Calculated properties

Q: What does DFT-PBEsol give for monoclinic Mg2Ge2P3Sb (C2)?
A: The aggregate shear-wave velocity V_S is 2.692 km/s and the Θ_D (elastic) is 311.4 K.

Q: What does HSE06 with spin–orbit coupling give for electrons in monoclinic CdMgTe2 (Cm)?
A: The maximum power factor divided by relaxation time at 300 K is 1.6 ×10¹⁰ W/(m K² s), the maximum power factor divided by relaxation time at 600 K is 4.2 ×10¹⁰ W/(m K² s) and the maximum power factor divided by relaxation time at 900 K is 7.7 ×10¹⁰ W/(m K² s).